First-principles data

According to r2SCAN, hexagonal Ca2ThAl6 (P6/mmm) has a net spin moment of 0.00 μ_B/atom.
According to r2SCAN, trigonal Ti4Al2CN (P-3m1) has a length of lattice vector a of 3.019 angstrom, a c-axis lattice parameter of 13.64 angstrom, a density ρ of 4.188 g cm⁻³ and an average nearest-neighbour interatomic distance of 2.276 angstrom. When Ti2AlC0.5N0.5 (alloy, 211 MAX phase, P63/mmc) is measured, the density is 4.2 g/cm³.